Simulation summary

Within r2SCAN, Ni₂W(CN)₈ (No. 140) is found to have an average volume per atom of 19.6 Å^3/atom.
nickel tungsten oxide (NiWO₄) (No. 13) ((010) biaxial strain, ε∥ = +1.5%, ε⊥ = 0) was studied in MACE-MPA-0 (machine-learned potential) (remark: not the ground state), where its lowest q = 0 optical phonon frequency ν_opt (minus sign if imaginary) equals 100.6 cm⁻¹.
Within r²SCANh, Sr₂DyTaO₆ (No. 14) is found to have a static k value of 26.0. Measurements on Sr(Dy0.5Ta0.5)O3 (alloy, perovskite, P21/c) find a static permittivity of 28 (ceramic, microwave frequency).
Within r2SCAN, Pt₇InSb₂ (No. 139) is found to have an optical dielectric constant (real part, 633 nm) of -8.9 and an imaginary part of the dielectric constant at a wavelength of 633 nm of 23.
Within r2SCAN, Ta₃Re₂CoSi₂B(0001) (No. 189) is found to have a surface energy of 2.51 J m⁻².
Within r²SCAN+rVV10, K3LiPa2Se6 (C2/m) is found to have an E above hull of 1 meV/atom, an atomization energy per atom of 4.49 eV per atom, a density ρ of 5.03 g/cc and a SOC-corrected formation energy of -1.629 eV per atom.
Within r²SCAN+U, Cs3VF6 (P21/c) is found to have a nearest-neighbour V–F distance of 1.95 Å and a nearest-neighbour Cs–F distance of 2.85 Å.
YCuSnSe₂S (No. 63) was studied in r2SCAN, where its conduction-band density-of-states effective mass equals 2.1 mₑ, its effective density of states for electrons at T = 300 K equals 7.6e+19 cm^-3, its energy separation to the next conduction band equals 0.06 eV, its effective mass of holes equals 1.2 mₑ, its mdh* equals 1.0 mₑ and its Nv at 300 K equals 2.7e+19 cm^-3.